crystal	symmetry	theory	remark	ΔE relative to the F-43m configuration [meV per atom]
AlIrZrBe	P-42m, no. 111	r2SCAN-L	doubtful: it includes the strain energy of another functional's geometry	108.5